DFT results

[Boltzmann equation in r2SCAN+rVV10] In3GaS4 (No. 6), temperature: 300: mean lattice thermal conductivity at 300 K by the Boltzmann equation in r2SCAN = 5.37 W/(m K), lattice thermal conductivity in r2SCAN with dispersion forces at 300 K in the worst direction = 3.08 W/(m K), ratio of the lattice thermal conductivity in r2SCAN with dispersion forces at 300 K in the best direction to that in the worst = 2.4, mean width of the phonons, as a share of their frequency, in r2SCAN with dispersion forces at 300 K = 1.6 %, share of the lattice thermal conductivity that is tunnelling between modes at 300 K by the Boltzmann equation in r2SCAN = 2.00 %
[Boltzmann equation in r2SCAN+rVV10] Tl2In10Sn3Te19 (C2), temperature: 300: mean lattice thermal conductivity at 300 K by the Boltzmann equation in r2SCAN = 0.26 W/(m K), lattice thermal conductivity in its worst direction at 300 K by the Boltzmann equation in r2SCAN = 0.24 W/(m K), ratio of the best direction's lattice thermal conductivity to the worst's at 300 K by the Boltzmann equation in r2SCAN = 1.24, mean width of the phonons, as a share of their frequency, in r2SCAN with dispersion forces at 300 K = 3.5 %, share of the lattice thermal conductivity that is tunnelling between modes in r2SCAN with dispersion forces at 300 K = 39 %
[Boltzmann equation in r2SCAN+rVV10] CdZnSb2 (P21/c), temperature: 300: mean lattice thermal conductivity at 300 K by the Boltzmann equation in r2SCAN = 1.10 W/(m K), lattice thermal conductivity in its worst direction at 300 K by the Boltzmann equation in r2SCAN = 0.99 W/(m K), ratio of the best direction's lattice thermal conductivity to the worst's at 300 K by the Boltzmann equation in r2SCAN = 1.28, mean width of the phonons, as a share of their frequency, at 300 K by the Boltzmann equation in r2SCAN = 4.82 %, share of the lattice thermal conductivity that is tunnelling between modes at 300 K by the Boltzmann equation in r2SCAN = 13.87 %
[Boltzmann equation in r2SCAN+rVV10] Ag2MgSiTe4 (I-42m), temperature: 300: mean lattice thermal conductivity at 300 K by the Boltzmann equation in r2SCAN = 0.97 W/(m K), lattice thermal conductivity in its worst direction at 300 K by the Boltzmann equation in r2SCAN = 0.72 W/(m K), ratio of the best direction's lattice thermal conductivity to the worst's at 300 K by the Boltzmann equation in r2SCAN = 1.52, mean width of the phonons, as a share of their frequency, at 300 K by the Boltzmann equation in r2SCAN = 4.37 %, share of the lattice thermal conductivity that is tunnelling between modes at 300 K by the Boltzmann equation in r2SCAN = 9.96 %